Computed values

r²SCAN+SOC predicts that Sr2CaAl [P4/mmm] has a DOS near EF (about ±0.2 eV) of 0.737 states/eV per atom and an average band velocity magnitude at EF of 3.929 10⁵ m/s.

r²SCAN+rVV10 predicts that triclinic C18H18N4O8S2Zn [P-1] has a per-atom electron population of the occupied N(2p) states of 3.6, a centre of gravity of the occupied N 2p states with respect to the top of the valence band of -3.92 eV, a per-atom electron population of the occupied H(1s) states of 0.5, a centre of gravity of the occupied H 1s states with respect to the top of the valence band of -6.41 eV, a per-atom electron population of the occupied Zn(3d) states of 10 and a centre of gravity of the occupied Zn 3d states with respect to the top of the valence band of -4.08 eV.